Task: estimate the r²SCAN result for W2FeSi2 (Immm).
Answer: unit-cell volume (Z = 2) 130.3 Å³ and volume per atom 13.03 Å³

Q: What does r²SCAN give for TmNi3Ga2 (P6/mmm)?
A: The volume of the unit cell (18 atoms) is 258.7 Å³.

Q: What does PET-MAD-S 1.6 (machine-learned potential) give for KTlCdSnTe4 (I222)?
A: The conventional cell volume (16 atoms) is 548.8 Å³ and the volume per atom is 34.30 Å³.

Task: estimate the DFT-LDA result for NiPtAu2 (P-6m2).
Answer: unit cell volume 58.95 Å³, number of formula units Z 1 and volume per atom 14.74 Å³

Q: What does r2SCAN+rVV10 give for HgCdSe2 (R3m)?
A: The cell volume V (hexagonal axes) is 688.7 Å³ and the number of formula units Z is 6.

Task: estimate the vdW-DF3-opt2 result for HoPd4Au3 (Pmmm).
Answer: unit cell volume 134.3 Å³, number of atoms in the cell 8 and volume per atom 16.79 Å³

Task: estimate the r²SCAN result for HoPaO4 (R-3m).
Answer: unit cell volume (hexagonal axes) 231.3 Å³ and number of formula units Z 3

Q: What does r²SCAN give for MgCdO2 (I-42d)?
A: The conventional cell volume is 221.4 Å³, the number of formula units Z is 4 and the volume per atom is 13.84 Å³.

Task: estimate the GGA-PBEsol result for Pt2IrNiSi4 (Pm).
Answer: conventional cell volume (Z = 1) 111.4 Å³

Task: estimate the GGA-PBE result for Sn2CGe (Pmm2).
Answer: conventional cell volume (Z = 1) 90.62 Å³ and volume per atom 22.66 Å³

Q: What does r²SCAN give for ZrCu4Si2 (P4_2/mnm)?
A: The volume of the conventional unit cell (14 atoms) is 187.9 Å³.

Task: estimate the HSE12+SOC result for Mg4ZnGa (P4/mmm).
Answer: unit cell volume (Z = 1) 120.8 Å³

Task: estimate the GGA-PBEsol result for GeSi3O8 (R3m).
Answer: cell volume (hexagonal axes) 647.9 Å³ and number of atoms in the cell 36

Task: estimate the PBE+D3(BJ) result for AgNS2 (Imm2).
Answer: unit cell volume (Z = 2) 140.7 Å³ and volume per atom 17.58 Å³

Q: What does r²SCAN give for CaZnPb (P6_3mc)?
A: The unit cell volume is 148.7 Å³ and the number of formula units Z is 2.

Q: What does optB86b-vdW give for Pd3Te4 (R-3m)?
A: The unit-cell volume (hexagonal axes) is 491.8 Å³, the number of formula units Z is 3 and the volume per atom is 23.42 Å³.